Computed values

spin-polarised G₀W₀@r²SCAN (with PBEsol+U's spin-orbit coupling added) predicts that CrTaO4 (Cmmm, No. 65) (start: r²SCAN) has an Eg (r²SCAN+G₀W₀+SOC) of 2.09 eV, an exchange splitting of the conduction band edge from G0W0 on top of r2SCAN including spin-orbit coupling of 0.00 eV and an energy of the lowest unoccupied d level above the conduction band minimum (G0W0 on r2SCAN, with SOC) of 0.00 eV.